Computed values

With r²SCAN, we obtain for MgSnSb2 [I-42d] a powder SHG coefficient of 217 pm/V, a largest nonlinear optical coefficient d with fundamental and second harmonic polarised in the same direction of 296 pm/V and a Miller's ratio of 0.168 pm/V. Calculations on Sr₂SiSe₂S₂ [P2₁/m] with r2SCAN+rVV10 yield a distance to the convex hull of 43 meV per atom, a cohesive energy of the solid of 4.60 eV/atom and a calculated density of 3.88 g/cc. Calculations on P63/mmc Zr(10-10) on Pna21 CdP2(100) with r2SCAN+rVV10 with HSE06 band edges (remark: this method failed a lab check: a barrier's change between two metals on one substrate) yield an electron Schottky barrier of 0.893 eV and a hole Schottky barrier of 1.22 eV. With r²SCAN, we obtain for ZrMnSb₂ [P3̄m1] an interband ε_2 at 3 eV of 12 and an interband ε_2 at 5 eV of 9.7. Calculations on Ti₂AsSe₂ [R3̄m] with r2SCAN+rVV10 yield a DOS(E_F) of 0.50 per eV per atom. Calculations on VIrSi [P6̄m2] with r²SCAN yield an average QTAIM atomic volume of V of 9.5 Å3, an average QTAIM atomic volume of Ir of 19.7 Å3 and an average QTAIM atomic volume of Si of 11.6 Å3. Calculations on RuAl₂ [Pnma] with PBEsol+DMFT yield a largest screened d-shell local moment in the paramagnetic phase of 0.084 μ_B, a largest instantaneous d-shell magnetic moment of 1.390 μ_B and a quasiparticle mass enhancement of 1.102. Calculations on LaIr₂P [P6₂22] with r²SCAN yield a calculated electronic band gap E_g with SOC included of 0.00 eV.